Calculated properties

formula & space group & case & method & remark & result & experiment \\
\hline
Ti2BiSe & P21/c & - & r²SCAN & - & number of 4p electrons per selenium atom in filled states 4.6; mean energy of the filled selenium 4p states measured from the Fermi level -4.98 eV & - \\
In3GaAl2N6 & P3m1 & - & optPBE-vdW & - & frequency of the lowest Γ-point optical mode (negative values denote imaginary frequencies) 53.09 1/cm & - \\
tin zirconium oxide SnZrO$_{3}$ & Amm2 & +1% biaxial strain in the (010) plane, other dimensions held & LMBJ & - & hole effective mass (harmonic mean over directions) 0.713 mₑ & - \\
CoRbTeO$_{6}$ & P312 & - & r²SCAN+U & - & distance to the convex hull 104 meV atom⁻¹; theoretical density 4.36 g/cm^3; SOC-corrected formation energy -1.117 eV/atom & - \\
film of CrSi$_{2}$(10-10) (P6$_{2}$22) on ZnSnSb$_{2}$(110) (I-42d) & - & - & r²SCAN+rVV10 with HSE06 band edges & - & band offset VBM(CrSi$_{2}$) − VBM(ZnSnSb$_{2}$) -0.21 eV; band offset CBM(CrSi$_{2}$) − CBM(ZnSnSb$_{2}$) 0.81 eV & - \\
Pd2AuAg2In2 & C2/m & (100) surface, 13.7 Å film & optPBE-vdW & doubtful: it includes the strain energy of another functional's geometry & surface formation energy 0.89 J/m2 & - \\
magnesium germanium phosphide (MgGeP$_{2}$) & I-42d & Pb substitutional on Ge, 25% Pb & HISS+SOC & - & calculated widest DOS gap near the Fermi level E$_{F}$ 2.189 eV; calculated E$_{LUMO}$ − E$_{HOMO}$ 2.189 eV & undoped MgGeP2 (sphalerite, F-43m): band gap 2.0 eV \\
rock-salt quicklime & Fm-3m & +1.6% biaxial strain in the (111) plane & LDA & - & frequency of the lowest Γ-point optical mode (negative values denote imaginary frequencies) 273.1 1/cm; mean electronic dielectric constant ε$_{∞}$ 3.865; isotropically averaged refractive index n(λ → ∞) 1.966; birefringence Δn (n$_{e}$ − n$_{o}$) -0.011 & unstrained CaO (cubic, Fm-3m): refractive index 1.837 (293 K); unstrained CaO (rocksalt, Fm-3m): electronic permittivity 3.33 \\
YSO & P1 & - & GGA-PBEsol & - & volume per atom 17.4 Å³ per atom & - \\
ZnPd$_{7}$Sb$_{2}$As$_{2}$ & I4/mmm & - & r²SCAN & - & bare Drude plasma energy 4.36 eV; lowest principal unscreened plasma frequency 2.72 eV; plasmonic quality factor −ε$_{1}$/ε$_{2}$ at 633 nm 0.63; opaque-surface solar absorptance α$_{sol}$ 32 %; visible light transmittance of a 10 nm film 24 %; bandwidth of hyperbolic dispersion 0.00 eV & - \\
Sr$_{2}$AgB$_{2}$O$_{6}$ & C2/m & - & r²SCAN & - & bulk elastic modulus 80 GPa & - \\
Fr$_{2}$KInBi$_{2}$ intermetallic & Ibam & - & r²SCAN+rVV10 & - & EFG V$_{zz}$ (Fr) -15.0 ×10²¹ V/m²; asymmetry parameter of the electric field gradient at Fr 0.27; EFG V$_{zz}$ (K) 2.02 ×10²¹ V/m²; asymmetry parameter of the electric field gradient at K 0.69; K quadrupolar coupling magnitude 2.95 MHz; highest K NQR frequency 1.59 MHz & - \\
ordered Mg$_{0.5}$Zn$_{0.5}$S & R3m & - & r²SCAN & - & G 26.3 GPa; E 69.9 GPa; transverse contraction ratio 0.33; theoretical density 3.03 g/cm^3; bulk modulus B 67.7 GPa; universal anisotropy factor A$_{U}$ 1.1 & - \\
Y$_{4}$Au$_{3}$Ga intermetallic & Pmm2 & - & r²SCAN & - & reflectance (λ = 450 nm) 45 %; reflectance (λ = 550 nm) 57 %; reflectance (λ = 633 nm) 58 %; reflectance (λ = 650 nm) 58 % & - \\
Rb3Er3PuS8 & R-3m & - & r²SCAN+rVV10 & - & m$_{n}$* parallel to the (001) plane 6.3 mₑ & - \\
calcium tin selenide CaSn$_{2}$Se$_{3}$ & Immm & - & r²SCAN+rVV10 & - & distance to the convex hull 54 meV atom⁻¹; crystal binding energy relative to isolated atoms 3.92 eV/atom; theoretical density 5.32 g/cm^3; SOC-corrected formation energy -1.035 eV/atom & - \\
Ba$_{0.5}$Ca$_{0.5}$TiO$_{3}$/Ba$_{0.5}$Pb$_{0.5}$SnO$_{3}$ interface, (001) orientation, at the in-plane lattice constant of KTaO$_{3}$ & - & - & a dielectric-dependent hybrid + spin-orbit coupling & - & band offset VBM(Ba$_{0.5}$Ca$_{0.5}$TiO$_{3}$) − VBM(Ba$_{0.5}$Pb$_{0.5}$SnO$_{3}$) -0.0214 eV; calculated bandgap of Ba$_{0.5}$Ca$_{0.5}$TiO$_{3}$ 3.30 eV; calculated bandgap of Ba$_{0.5}$Pb$_{0.5}$SnO$_{3}$ 3.16 eV & - \\
Pt(NH$_{3}$)$_{4}$Cl$_{2}$·4NH$_{3}$ & P2$_{1}$/c & - & r²SCAN+rVV10 & - & cohesive energy with SOC 3.40 eV/atom & - \\
CrRu2 & Cm & - & r²SCAN & - & calculated energy gap 0.00 eV & - \\
MgB$_{2}$C$_{2}$ & Pnnm & - & diffusion Monte Carlo on cohesion (with LDA's fixed nodes) & - & E$_{coh}$ (DMC) 5.94 eV/atom & - \\
Tb3NS3 & Pnma & at 300 K & r²SCAN & - & 50% thermal conductivity accumulation frequency at 100 nm grain size 58 1/cm; 90% thermal conductivity accumulation frequency at 100 nm grain size 203 1/cm & - \\
copper(I) tetrathiomolybdate (Cu$_{2}$MoS$_{4}$) & P-42m & - & r²SCAN+rVV10 & - & monolayer electron affinity 4.54 eV; monolayer thickness excluding van der Waals radii 2.58 Å; monolayer strain on release from the crystal 0.0 %; d$_{interlayer}$ (bulk) 5.17 Å; shortest interlayer contact 3.65 Å & - \\
La$_{2}$TiPd$_{3}$Sn$_{4}$ intermetallic & P-4m2 & - & r²SCAN & - & Ti quadrupolar coupling magnitude 5.41 MHz; highest Ti NQR frequency 1.16 MHz & - \\
manganese monoboride (MnB) & I4$_{1}$/amd & - & r²SCAN & - & Mn atomic magnetic moment μ(Mn) 2.25 μ_B; B atomic magnetic moment μ(B) -0.11 μ_B & - \\